Calculated properties

formula	symmetry	method	result
BaF₄Sr	P4/mmm, No. 123	DFT-HSE06	computed direct band gap 8.75 eV
Mg2RhAg	P4/mmm	DFT-r2SCAN	electric field gradient (EFG) Vzz at magnesium nuclei 1.13 ×10²¹ V/m²; asymmetry parameter of the electric field gradient at Mg 0.81; Mg quadrupolar coupling constant CQ (absolute value) 5.44 MHz; Mg NQR frequency ν_NQR (highest line) 1.48 MHz; electric field gradient (EFG) Vzz at rhodium nuclei -3.95 ×10²¹ V/m²; asymmetry parameter of the electric field gradient at Rh 0.00